r²SCAN run on Ti4SiN3 (10-11) surface [P63/mmc, #194], Ti-terminated, with N (out of TiN), Si (out of TiSi), Ti (out of TiSi), Ti, Ti, N, N, TiN, TiSi, N, Ti (out of TiSi) and Ti beneath and, on the other side, terminated by Si (out of TiSi), with Ti, Ti, N, TiN, Si (out of TiSi), N, Ti (out of TiSi), Ti, Ti (out of TiN), Ti, N, N, N and TiN beneath finished: averaged surface energy E_surf = 1.93 J/m², average of the principal surface stresses (mean of both faces, tension positive) = 3.6 N/m
r²SCAN run on ZnSnAsP [I212121], (101) surface, ending in half a plane of P over Zn finished: averaged surface energy E_surf = 0.78 J/m², average of the principal surface stresses (mean of both faces, tension positive) = 1.1 N/m
r²SCAN run on MnFe4SiB2 (0 0 1) surface [I4/mcm, #140], Si-terminated, with 2 Fe beneath and, on the other side, terminated by 2 Fe, with MnB2 beneath finished: averaged surface energy E_surf = 2.53 J/m², average of the principal surface stresses (mean of both faces, tension positive) = 2.3 N/m
r2SCAN+rVV10 run on TeSe2 (2 0 -1) surface [C2, #5], terminated by a half layer of Te, with Se beneath finished: averaged surface energy E_surf = 0.28 J/m², average of the principal surface stresses (mean of both faces, tension positive) = 0.2 N/m
r²SCAN run on YPd2B2C (yttrium palladium borocarbide) [I4/mmm, #139], (1 0 1) slab, Pd-terminated, with B beneath and, on the other side, Y-terminated, with Pd beneath finished: averaged surface energy E_surf = 1.83 J/m², average of the principal surface stresses (mean of both faces, tension positive) = 1.3 N/m
r²SCAN run on CaLa2C (10-11) surface [P-3m1, #164], Ca-terminated, with La beneath and, on the other side, La-terminated, with C beneath finished: averaged surface energy E_surf = 0.67 J/m², average of the principal surface stresses (mean of both faces, tension positive) = 0.7 N/m
r²SCAN run on Eu2Os3B5 (2 0 -1) surface [C2, #5], B-terminated, with Eu beneath and, on the other side, Eu-terminated, with Os beneath finished: averaged surface energy E_surf = 1.83 J/m², average of the principal surface stresses (mean of both faces, tension positive) = 0.7 N/m
r²SCAN run on BaRuZn2Ga (1 1 0) surface [P4/mmm, #123], BaRuGa-terminated, with 2 Zn beneath and, on the other side, terminated by 2 Zn, with BaRuGa beneath finished: averaged surface energy E_surf = 1.07 J/m², average of the principal surface stresses (mean of both faces, tension positive) = 0.6 N/m
r²SCAN run on ordered Ba0.75Sr0.25F2 (1 1 0) surface [I4/mmm, #139], BaSrF4-terminated, with Ba2F4 beneath and, on the other side, Ba2F4-terminated, with BaSrF4 beneath finished: averaged surface energy E_surf = 0.52 J/m², occupied surface-state level above the bulk VBM = 0.52 eV, average of the principal surface stresses (mean of both faces, tension positive) = 0.3 N/m
r²SCAN run on Ti2AlC (10-11) surface [R3m, #160], Ti-terminated, with C beneath and, on the other side, Ti-terminated, with Al beneath finished: averaged surface energy E_surf = 2.53 J/m², average of the principal surface stresses (mean of both faces, tension positive) = 0.6 N/m
r²SCAN run on Y11Nb3O24 (1 2 -1) surface [P1, #1], O-terminated, with O, O and 5 O beneath and, on the other side, terminated by 5 O, with 4 O beneath finished: averaged surface energy E_surf = 0.97 J/m², occupied surface-state level above the bulk VBM = 0.44 eV, average of the principal surface stresses (mean of both faces, tension positive) = 2.4 N/m
r²SCAN run on Y4GeS3 (1 0 1) surface [I4/mmm, #139], YS-terminated, with YS and YGe beneath and, on the other side, YS-terminated, with YGe beneath finished: averaged surface energy E_surf = 1.05 J/m², average of the principal surface stresses (mean of both faces, tension positive) = 0.8 N/m